{"formula": "B-Nb2O5", "sg": "C2/c", "case": "(111) surface", "xc": "the study of adsorption in HSE06+D4 (starting from r2SCAN's structures)", "adsorption energy of CO by HSE06+D4 [eV]": -0.45}